Formula & Space group & Functional & Result \\
\hline
Li$_{2}$Ca$_{2}$SbBi & P$\bar{6}$m2 & optB88-vdW & volume of the unit cell (Z = 1) 151.7 Å³ \\
Sr3Ga2O6 & I4/mmm & r2SCAN meta-GGA & cell volume V 299.2 Å³; number of atoms in the cell 22 \\
La$_{2}$FeAlO$_{6}$ & P2$_{1}$/c & r2SCAN+U & unit-cell volume 231.6 Å³; number of formula units Z 2 \\
Y2RuIn & Fm-3m & r2SCAN meta-GGA & cell volume (16 atoms) 365.6 Å³; volume per atom 22.85 Å³ \\
SiGe$_{2}$C & P3m1 & DFT-LDA & volume of the unit cell (4 atoms) 62.19 Å³ \\
ordered Sr$_{0.5}$Ca$_{0.5}$CdSn & P3m1 & DFT (PBEsol) & volume of the conventional unit cell 160.6 Å³; number of atoms in the cell 6 \\
GaSi$_{3}$Sn$_{4}$Bi$_{4}$ & Cm & HSE06 hybrid DFT & volume of the conventional unit cell (24 atoms) 618.6 Å³ \\
ScZr$_{2}$In & I4/mmm & r2SCAN meta-GGA & unit cell volume 180.2 Å³; number of atoms in the cell 8 \\
Pd$_{3}$Pt$_{3}$Sn$_{2}$Si & P$\bar{6}$2m & r2SCAN meta-GGA & unit cell volume 146.8 Å³; number of formula units Z 1; volume per atom 16.31 Å³ \\
GaFeN$_{2}$ & P$\bar{4}$m2 & MACE-MPA-0 (machine-learned potential) & cell volume V 45.84 Å³; number of formula units Z 1 \\
HfTi3Si2Ge2 & Pm & DFT (PBEsol) & cell volume V 125.1 Å³; number of atoms in the cell 8 \\
TaCoNi$_{2}$Al$_{2}$ & Amm2 & AM05 & unit-cell volume (12 atoms) 150.1 Å³ \\
ordered Sn$_{0.25}$Ge$_{0.5}$Si$_{0.25}$O$_{2}$ & Pmmm & SevenNet-l3i5 (machine-learned potential) & volume of the unit cell 120.5 Å³; number of atoms in the cell 12 \\
Ga$_{4}$N$_{3}$P & Cm & DFT-LDA & volume of the conventional unit cell 214.2 Å³; number of formula units Z 2 \\
ordered Mg$_{0.5}$Zn$_{0.5}$In$_{2}$O$_{4}$ & F$\bar{4}$3m & DFT (PBE) & volume of the conventional unit cell (56 atoms) 737.7 Å³ \\
Au$_{2}$PbGa$_{2}$ & P6$_{3}$/mmc & r2SCAN meta-GGA & cell volume (10 atoms) 216.2 Å³; volume per atom 21.62 Å³ \\